DFT results

[PBEsol+U+SOC] TbTlSe2 [R-3m]: magnetization M = 1.48 Bohr magnetons per atom
[DFT (r2SCAN)] half-Heusler DyPtSb(311) slab, outermost layer half a plane of Pt, subsurface Dy, from the bulk band edges (remark: 4f levels left out): surface electron affinity χ = 2.43 eV
[r²SCAN+rVV10] LaAc5P6 [C2/m]: La 5d electron count per atom (filled states) = 1.8, La 4f electron count per atom (filled states) = 0.2, occupied La 4f band center relative to the valence band maximum = -0.92 eV, Ac 6d electron count per atom (filled states) = 1.9, Ac 5f electron count per atom (filled states) = 0.4, occupied Ac 5f band center relative to the valence band maximum = -2.20 eV
[r²SCAN+rVV10 shifted to the HSE06 gap] Cs3RbMg2Br8 [P-3m1]: direct optical absorption onset E_onset at 1 μm⁻¹ = 5.42 eV, calculated absorption edge offset above Eg = 0.07 eV, direct optical absorption onset E_onset at 10 μm⁻¹ = 6.56 eV, absorption coefficient at 589 nm from direct transitions = 0.00 per μm, limiting efficiency of a 0.5-micrometre-thick solar cell based on the direct absorption spectrum = 0.0 %
[DFT (r2SCAN)] Pt3B2 [R-3c]: elastic tensor component C11 = 381 GPa, elastic tensor component C12 = 228 GPa, elastic tensor component C13 = 219 GPa, elastic tensor component C33 = 267 GPa, elastic tensor component C44 = 126 GPa, elastic tensor component C14 = -4.6 GPa
[DFT (r2SCAN)] CaCuSb [P63/mmc]: shear modulus G = 39.0 GPa, Young's modulus of elasticity = 95.5 GPa, Poisson's ratio (μ) = 0.23, D_calc = 5.34 g cm⁻³, bulk modulus = 53.4 GPa, universal anisotropy index A^U = 0.59
[DFT (r2SCAN)] Cd3Zn2STe4 [Imm2]: orientationally averaged effective hole mass (harmonic average) = 0.259 m_e
[DFT (r2SCAN)] MoAs [P-6m2]: luminous transmittance of a 10 nm thick film = 24 %, width of the hyperbolic frequency range = 0.00 eV, interband ε2 averaged over 800–2500 nm = 9.5
[DFT (r2SCAN)] Ca2RuZn3 [R-3m]: absorption cross section per particle volume (C_abs/V) for a small sphere immersed in water, 400 to 700 nm = 16 μm²/μm³, absorption cross section per particle volume (C_abs/V) for a small sphere immersed in water, 700 to 1350 nm = 5.0 μm²/μm³
[DFT (r2SCAN)] Ga2AlAs3 [I-4m2], +1% biaxial strain in the (001) plane: min. optical phonon freq. at Γ (imag. as negative) = 78.28 cm⁻¹, mean κ_lat (T = 300 K) = 34.75 W m-1 K-1, lattice thermal conductivity perpendicular to the c axis at room temperature = 38.19 W m-1 K-1, average κL at room temperature (isotopically pure) = 35.41 W m-1 K-1
[DFT (r2SCAN)] Nb10Si6C [P-31m]: resistivity–mean free path product along the worst axis = 17.0 ×10⁻¹⁶ Ω m²
[DFT (r2SCAN)] Ca6RhGa2 [P-62m]: average net Bader charge per Ca atom = 1.23 e, average net Bader charge per Rh atom = -2.75 e, average net Bader charge per Ga atom = -2.31 e
[r²SCAN+U] Ba2CrTaO6 [Fm-3m]: largest phonon frequency in the Brillouin zone = 793 cm⁻¹, mean vibrational frequency = 322 cm⁻¹, Debye temperature from the mean phonon frequency = 617 K, max. phononic bandgap width = 91 cm⁻¹, zero-point vibrational energy (ZPVE) = 59.8 meV atom⁻¹, cv at 298 K = 0.331 J/(g K)
[DFT (PBEsol)] TiPdPb [F-43m]: min. optical phonon freq. at Γ (imag. as negative) = 165.2 cm⁻¹, ne − no = 0.000
[G0W0 from PBEsol] GaGe2 [I41/amd], start: PBEsol: PBEsol+G0W0 quasiparticle lifetime of electrons 2 eV above the Fermi level = 15.5 fs, electron inelastic mean free path at 2 eV (G0W0 on top of PBEsol) = 10.7 nm, hole lifetime at 2 eV (G0W0 on PBEsol) = 3.1 fs, inelastic mean free path λh for holes at 2 eV from one-shot GW with a PBEsol starting point = 1.8 nm, electron inelastic mean free path at 5 eV (G0W0 on top of PBEsol) = 2.0 nm
[DFT (r2SCAN)] LaCuZr2N4 [Cmcm]: elastic tensor component C11 = 416 GPa, elastic tensor component C12 = 104 GPa, elastic tensor component C13 = 92.2 GPa, elastic tensor component C22 = 396 GPa, elastic tensor component C23 = 116 GPa, elastic tensor component C33 = 348 GPa
[r²SCAN+rVV10] Li2ZnGe [F-43m]: formation energy per atom = -0.36 eV per atom
[DFT (r2SCAN)] Li2AlGaI8 [C2] (remark: doubtful): orientationally averaged effective hole mass (harmonic average) = 1.434 m_e
[r²SCAN+rVV10] K2HgThI6 [R3]: E_above_hull = 93 meV atom⁻¹, atomization energy per atom = 3.07 eV per atom, D_calc = 4.31 g cm⁻³, ΔHf (incl. SOC) = -1.289 eV per atom
[DFT (r2SCAN)] Li2WO3(TeO3) [P21/c]: Li RMS displacement per axis at 0 K = 0.088 Å, W RMS displacement per axis at 0 K = 0.030 Å, Te RMS displacement per axis at 0 K = 0.034 Å, O RMS displacement per axis at 0 K = 0.060 Å
[DFT (r2SCAN)] CaGaO2Br [C2/m]: average volume of calcium atoms by Bader partitioning = 12.9 Å^3, average volume of gallium atoms by Bader partitioning = 8.2 Å^3, average volume of oxygen atoms by Bader partitioning = 14.2 Å^3, average volume of bromine atoms by Bader partitioning = 35.6 Å^3
[r²SCAN+rVV10] CsLiPuCl4 [P21/m]: E_above_hull = 28 meV atom⁻¹, atomization energy per atom = 3.87 eV per atom, D_calc = 4.71 g cm⁻³, ΔHf (incl. SOC) = -2.210 eV per atom
[DFT (r2SCAN)] β-TeO3, vanadium on the Te site, 1 out of 8: cell spin magnetic moment = 1 μB, highest spin magnetic moment among all atomic sites = 0.122 μB
[DFT (r2SCAN)] Hf2B3 [Cmcm]: absorption cross section per particle volume (C_abs/V) for a small sphere immersed in water, 400 to 700 nm = 13 μm²/μm³, absorption cross section per particle volume (C_abs/V) for a small sphere immersed in water, 700 to 1350 nm = 6.3 μm²/μm³
[vdW-DF-cx] SbTe2 [P-3m1]: magnetization M = 0.00 Bohr magnetons per atom
[r²SCAN with HSE06 band edges] Ba3Sr4O7 [Immm], Vac_Sr center, 4i site at (0, 0, 0.43) (remark: further charges may be stable): ZPL energy for electron capture by the -1 charge state = 3.19 eV, Franck-Condon shift dFC for capture of an electron by a center of charge -1 = 0.76 eV, average phonon energy for electron capture in charge state -1 = 41 meV, S (Huang–Rhys, lower bound) for e⁻ capture at q = -1 = 18.4, classical barrier height Eb for radiationless electron capture at defect charge -1 = 1.96 eV, free-to-bound emission peak (radiative electron capture, initial q = -1) = 2.43 eV
[MS1] B11 TiCu, +2.25% [001]/[100] shear strain: calculated Eg = 0.00 eV
[HSE06+D3] Cu3Al2GaSe6 [C2]: mean distance between the gallium site and the 8 closest atoms = 2.624 Å
[r²SCAN + SOC] Ti2Sn [P63/mmc], positive charge carriers (holes) (remark: The undoped crystal's own electrons and holes change the coefficient by 10 μV/K or more up to 10²¹ per cm³ at 300 K, up to 10²¹ at 600 K and up to 10²¹ at 900 K, and the second set's often at heavier doping and lower temperature too. Those values hang on the overlap, and on giving electrons and holes the same relaxation time. HSE06 gives these bands no gap): maximum PF/τ at room temperature = 21 ×10¹⁰ W/(m K² s), maximum PF/τ at 600 K = 21 ×10¹⁰ W/(m K² s), maximum PF/τ at 900 K = 10 ×10¹⁰ W/(m K² s)
[DFT (r2SCAN)] HfTa3N6 [P21/m]: D_calc = 12.29 g cm⁻³, atomization energy per atom = 7.27 eV per atom, D(EF) = 0.20 per eV per atom
[DFT (r2SCAN)] Sr2CuGa3 [Pmm2]: D_calc = 4.997 g cm⁻³, mean nearest-neighbor separation = 2.785 Å, cell parameter a = 4.290 Å, b-axis length = 4.587 Å, c = 7.566 Å, mean distance between the copper site and the 3 closest atoms = 2.484 Å
[SCAN+rVV10] ScRhS [F-43m]: formation energy per atom = -1.17 eV per atom